Simulation summary

With DFT (PBEsol), we obtain for Rh2CoAl (P3m1) (remark: another spin order may be lower) a total spin moment per formula unit of 0.89 μB.
With DFT (r2SCAN), we obtain for tetragonal Hf₅Si₄ (P4₁2₁2, #92) a total spin moment per formula unit of 0.00 μB.